Simulation summary

## Na2CdO2 (P21/c)
HSE06 hybrid DFT results
theoretical energy gap: 2.24 eV